Simulation summary

r²SCAN run on trigonal CoPtNiSi6 (P3m1) finished: unit cell volume = 123.6 Å³, number of formula units Z = 1
r2SCAN+rVV10 run on rhombohedral HfAs2S2 (R-3m) finished: unit cell volume (hexagonal axes) = 363.2 Å³, number of atoms in the cell = 15, volume per atom = 24.21 Å³
r²SCAN run on rhombohedral In4Ga3N7 (R3m) finished: volume of the conventional unit cell (hexagonal axes, Z = 3) = 578.1 Å³, volume per atom = 13.77 Å³
GGA-PBEsol run on orthorhombic CoTe2 (Pnnm) finished: cell volume V = 127.4 Å³, number of atoms in the cell = 6, volume per atom = 21.23 Å³
r²SCAN run on hexagonal Ta2TiN3 (P-62c) finished: volume of the unit cell (12 atoms) = 132.3 Å³
r²SCAN run on orthorhombic Y3Co6Sn5 (Immm) finished: cell volume V = 521.1 Å³, number of atoms in the cell = 28
r²SCAN run on orthorhombic Cd3STe2 (Imm2) finished: cell volume = 379.5 Å³, number of atoms in the cell = 12, volume per atom = 31.63 Å³
GGA-PBE run on tetragonal Li8CuO4(O2)3 (P4/mmm) finished: conventional cell volume = 214.1 Å³, number of formula units Z = 1
EAM (force field) run on trigonal CoNiAl (P3m1) finished: unit cell volume (3 atoms) = 35.17 Å³, volume per atom = 11.72 Å³
r²SCAN run on hexagonal Rb2NpSi3O9 (P6_3/m) finished: cell volume (30 atoms) = 475.2 Å³
r²SCAN run on Cs2Bi3Sb (R-3m) finished: volume of the unit cell (hexagonal axes) = 679.7 Å³, number of formula units Z = 3, volume per atom = 37.76 Å³
r²SCAN run on cubic EuNi2 (Fd-3m) finished: unit-cell volume = 375.8 Å³, number of atoms in the cell = 24
PET-MAD-S 1.6 (machine-learned potential) run on tetragonal LuNiGa5 (P4/mmm) finished: unit-cell volume (7 atoms) = 115.8 Å³, volume per atom = 16.54 Å³
r²SCAN run on orthorhombic RhF7 (Imm2) finished: unit cell volume (Z = 2) = 234.2 Å³
rev-vdW-DF2 run on tetragonal ZnSnO2 (P4mm) finished: unit-cell volume = 258.8 Å³, number of formula units Z = 4, volume per atom = 16.18 Å³
r2SCAN+rVV10 run on monoclinic K3TlNp2Te6 (C2/m) finished: cell volume V = 883.7 Å³, number of atoms in the cell = 24, volume per atom = 36.82 Å³
r²SCAN run on rhombohedral V2Cr2C3 (R-3m) finished: conventional cell volume (hexagonal axes, 21 atoms) = 200.3 Å³
r²SCAN run on ReSbO6 (Ima2) finished: unit cell volume = 540.8 Å³, number of formula units Z = 4, volume per atom = 16.90 Å³
r2SCAN-L run on tetragonal Ag4CuGaAs (P4/mmm) finished: unit cell volume (Z = 1) = 125.1 Å³, volume per atom = 17.88 Å³
r²SCAN run on tetragonal K2Na3B3 (P-4m2) finished: volume of the conventional unit cell = 2606 Å³, number of atoms in the cell = 80, volume per atom = 32.57 Å³
GGA-PBEsol run on monoclinic RuCoNi (P2_1/m) finished: unit cell volume = 68.54 Å³, number of formula units Z = 2
PET-OMAD-S (machine-learned potential) run on CdMg3S2Se2 (P3m1) finished: cell volume V = 198.4 Å³, number of formula units Z = 1, volume per atom = 24.80 Å³
HSE03 run on monoclinic Sr2Mg2Pt2Si3Ge (C2) finished: conventional cell volume = 393.3 Å³, number of formula units Z = 2
r2SCAN+rVV10 run on orthorhombic Cs2HgGeTe4 (Fddd) finished: conventional cell volume (64 atoms) = 2585 Å³
vdW-DF-cx run on Co (Fm-3m) finished: conventional cell volume = 41.72 Å³, number of atoms in the cell = 4
optB86b-vdW run on monoclinic CaSeO3 (P2_1/m) finished: volume of the unit cell = 138.1 Å³, number of formula units Z = 2
r²SCAN run on Li2PaIrO6 (R-3) finished: cell volume V (hexagonal axes) = 346.2 Å³, number of atoms in the cell = 30, volume per atom = 11.54 Å³
BEEF-vdW run on orthorhombic In2LaPt (Cmcm) finished: cell volume V = 393.8 Å³, number of formula units Z = 4, volume per atom = 24.61 Å³
SevenNet-l3i5 (machine-learned potential) run on rhombohedral NaBe4Bi3 (R-3m) (remark: doubtful: it relaxed to a cell whose proportions differ from the given one's by over 8%) finished: cell volume V (hexagonal axes, Z = 3) = 513.2 Å³, volume per atom = 21.38 Å³
r²SCAN run on Ni2MnGa (Fm-3m) finished: unit cell volume = 192.0 Å³, number of atoms in the cell = 16
SevenNet-l3i5 (machine-learned potential) run on rhombohedral LiScF4 (R-3m) finished: conventional cell volume (hexagonal axes, Z = 3) = 206.0 Å³
PET-MAD-S 1.6+D3(BJ) (machine-learned potential) run on trigonal Ga4TeS3 (P3m1) finished: unit cell volume = 187.4 Å³, number of formula units Z = 1